Computed values

Task: estimate the r2SCAN meta-GGA result for AuGaTeSe (space group #24).
Answer: unit cell volume (Z = 4) 437.3 Å³

Task: estimate the r2SCAN+U result for MnSnO4 (space group #113).
Answer: conventional cell volume 127.9 Å³ and number of atoms in the cell 12

Task: estimate the r2SCAN meta-GGA result for Ta3W2C5 (space group #139).
Answer: unit-cell volume 217.2 Å³ and number of formula units Z 2

Q: What does MACE-MPA-0 (machine-learned potential) give for CaHg (space group #63)?
A: The unit cell volume is 230.3 Å³ and the number of formula units Z is 4.

Task: estimate the GFN1-xTB (tight binding) result for Bi3SbTe6 (space group #160).
Answer: conventional cell volume (hexagonal axes, Z = 3) 905.5 Å³

Q: What does r2SCAN meta-GGA give for SrRh3Zn2 (space group P6/mmm)?
A: The volume of the unit cell is 104.3 Å³ and the number of atoms in the cell is 6.

Q: What does r2SCAN meta-GGA give for strontium magnesium fluoride (SrMgF4) (space group #15)?
A: The unit cell volume (24 atoms) is 329.3 Å³ and the volume per atom is 13.72 Å³.

Task: estimate the DFT (PBEsol) result for HfZrGeO6 (space group #156).
Answer: unit cell volume (9 atoms) 91.72 Å³

Task: estimate the DFT (PBEsol) result for Cs3F2Cl (space group #164).
Answer: volume of the unit cell (Z = 1) 183.1 Å³

Q: What does MACE-MPA-0 (machine-learned potential) give for CaZn3 (space group #221)?
A: The cell volume V is 80.36 Å³ and the number of atoms in the cell is 4.

Q: What does r2SCAN meta-GGA give for chalcopyrite copper aluminum diselenide (space group #122)?
A: The volume of the unit cell is 345.8 Å³ and the number of atoms in the cell is 16.

Task: estimate the r2SCAN meta-GGA result for cesium hexabromoselenate (Cs2SeBr6) (space group #225).
Answer: unit cell volume (Z = 4) 1285 Å³

Task: estimate the r2SCAN meta-GGA result for NbRuGe (space group #62).
Answer: unit cell volume 185.6 Å³ and number of atoms in the cell 12

Q: What does r2SCAN meta-GGA give for La4BiO4(SO4)(OH)S2 (space group #14)?
A: The cell volume V (72 atoms) is 1179 Å³ and the volume per atom is 16.37 Å³.

Q: What does r2SCAN meta-GGA give for rubidium orthovanadate (Rb3VO4) (space group #62)?
A: The volume of the conventional unit cell is 655.0 Å³, the number of formula units Z is 4 and the volume per atom is 20.47 Å³.

Q: What does MACE-MPA-0 (machine-learned potential) give for ordered In0.25Ga0.75As0.75P0.25 (space group #160)?
A: The unit-cell volume (hexagonal axes) is 586.3 Å³ and the number of atoms in the cell is 24.

Q: What does r2SCAN meta-GGA give for Rh2ZnAl (space group Fm-3m)?
A: The cell volume V is 211.3 Å³ and the number of formula units Z is 4.

Q: What does r2SCAN meta-GGA give for Y2AuAg3 (space group #99)?
A: The cell volume V is 126.8 Å³, the number of atoms in the cell is 6 and the volume per atom is 21.14 Å³.

Q: What does MACE-MPA-0 (machine-learned potential) give for ZrHf3O8 (space group #65)?
A: The conventional cell volume is 309.3 Å³ and the number of formula units Z is 2.

Task: estimate the MACE-MPA-0 (machine-learned potential) result for InB4NAs4 (space group #160).
Answer: volume of the unit cell (hexagonal axes, Z = 3) 433.1 Å³

Q: What does PET-OMat-S (machine-learned potential) give for FeCoSi4 (space group #97)?
A: The unit cell volume is 147.2 Å³, the number of atoms in the cell is 12 and the volume per atom is 12.27 Å³.

Q: What does r2SCAN meta-GGA give for La2SbAs (space group I41/amd)?
A: The cell volume is 521.8 Å³ and the number of formula units Z is 4.

Task: estimate the SevenNet-l3i5 (machine-learned potential) result for TaMoGe2Si2 (space group #12).
Answer: unit cell volume (Z = 2) 179.3 Å³

Q: What does r2SCAN meta-GGA give for LaNb2Ru3 (space group P4/mmm)?
A: The unit cell volume is 107.9 Å³ and the number of atoms in the cell is 6.